First-principles data

Formula, Theory, Remark, Result
cubic YN(100) on cubic PbTiO3(100), r2SCAN+rVV10, -, ideal work of separation (W_sep) 1.47 J/m2; minimum distance across the interface d_min 1.94 Å; dipole potential step across the interface -1.27 eV
Mo(110) on CaWO4(001) (scheelite structure), r2SCAN+rVV10, this method failed a lab check: a work of adhesion's change between two substrates, separation work 1.51 J/m2; adhesion energy W_ad (capped at twice the metal's surface energy) 1.51 J/m2; wetting angle 123 degrees
Fm-3m Al(100) on Pm-3m YMg(100), r2SCAN+rVV10, -, ideal work of separation (W_sep) 2.32 J/m2; minimum distance across the interface d_min 2.83 Å; CPD 1.36 eV
cubic NiAl(110) on post-perovskite CaPtO3(010), r2SCAN+rVV10, this method failed a lab check: work of separation, ideal work of separation (W_sep) 1.70 J/m2